We ran MACE-MPA-0 (machine-learned potential) on Co3CrTe4 in P-43m, #215 and found that its E_f is 0.0 eV/atom.
We ran DFT (r2SCAN) on CaGeIrO6 in P-31c, #163 and found that its energy above the hull (EAH) is 12 meV atom⁻¹, its atomisation energy per atom is 5.06 eV/atom, its density ρ is 6.00 g/cm³ and its SOC-corrected formation energy is -1.726 eV/atom.
We ran DFT (r2SCAN) on GaPd2Y5 in I4/mcm, #140 and found that its magnetization is 0.039 T and its degree of spin polarisation at the Fermi energy is -1 %.
We ran DFT (r2SCAN) on α-beryllium dihydride and found that its κL along a at 300 K (BTE, r2SCAN) is 11.11 W/m·K, its lattice thermal conductivity along the b axis at 300 K (BTE, r2SCAN) is 16.45 W/m·K, its κL along c at 300 K (r2SCAN-BTE) is 18.28 W/m·K, its thermal-conductivity-weighted median phonon mean free path at 300 K from r2SCAN BTE calculations is 26.7 nm, its r2SCAN-BTE orientationally averaged lattice thermal conductivity at 300 K in the isotopically pure limit is 15.28 W/m·K and its four-phonon scattering rate of heat-carrying phonons normalized to their total rate at 300 K (Boltzmann equation, r2SCAN functional) is 32.0 %.
When InScTl2Se4 in P2/m is calculated with DFT (r2SCAN), the Voigt–Reuss–Hill shear modulus is 23.39 GPa, the VRH Young's modulus is 60.07 GPa, the νH is 0.284, the longitudinal wave velocity of the polycrystalline aggregate is 3.370 km/s, the transverse acoustic velocity vT in polycrystalline form is 1.851 km/s and the Debye temperature from elastic constants is 205.0 K.
When PtSiP2 in P-4m2, #115 is calculated with DFT (LDA) (remark: without LO-TO splitting), the maximum zone-center phonon frequency (no LO-TO splitting) is 518 cm⁻¹.
When a (1 0 0)-oriented surface of defect chalcopyrite Al2CdTe4 is calculated with r2SCAN+rVV10, the valence band maximum below the vacuum level is 5.6 eV.
We ran DFT (PBEsol) on Al2NP in P3m1, #156 (at 5 GPa) and found that its lowest q = 0 optical phonon frequency ν_opt (minus sign if imaginary) is 141.4 cm⁻¹.
We ran hybrid DFT (HSE06) on Al6NP4As in P3m1, #156 and found that its volume per atom is 19 Å^3/atom.
We ran DFT (PBEsol) on SrIn2O4 in Ama2 and found that its computed bandgap energy is 1.3 eV. Experimentally, SrIn2O4 (tunnel structure, Pnma) has a band gap of 3.6 eV.
When Cr3Ta3C in Fd-3m, #227 is calculated with DFT (r2SCAN), the C11 is 484 GPa, the C12 is 167 GPa and the C44 is 149 GPa.
We ran DFT (r2SCAN) on Cu3RuLa4 in P4/mmm, #123 and found that its real part of the relative permittivity at 633 nm is 0.76 and its dielectric loss factor ε″ at 633 nm wavelength is 19.
When Nb2Cs3AsSe11 in Cc, #9 is calculated with SCAN, the cell length a is 15.357 angstrom, the lattice parameter b is 14.089 angstrom, the c-axis length is 10.307 angstrom and the β angle is 97.48 °.
When a Sm substitutional on Cd in Ga4CdP4S in R3m, #160 (in the growth that favours it most) is calculated with r2SCAN with HSE06 band edges, the formation energy ΔEf with the Fermi level at the center of the bandgap is 1.96 eV.
When SnZnSbAs in R3m, #160 is calculated with r2SCAN + spin-orbit coupling (remark: The undoped crystal's own electrons and holes change the coefficient by 10 μV/K or more up to 10¹⁹ per cm³ at 300 K, up to 10²⁰ at 600 K and up to 10²⁰ at 900 K, and the second set's often at heavier doping and lower temperature too. Those values, of which some even have their sign reversed, hang on the overlap, and on giving electrons and holes the same relaxation time. r2SCAN can close a real gap. HSE06 gives these bands a gap of 0.24 eV), the 300 K conductivity-to-relaxation-time ratio (undoped) is 1.3 ×10¹⁸ per Ω m s, the 600 K conductivity-to-relaxation-time ratio (undoped) is 3.5 ×10¹⁸ per Ω m s and the 900 K conductivity-to-relaxation-time ratio (undoped) is 6.8 ×10¹⁸ per Ω m s.
We ran DFT (r2SCAN) on ScCuS2 in P3m1, #156 and found that its magnetic moment per atom is 0.0 μB per atom.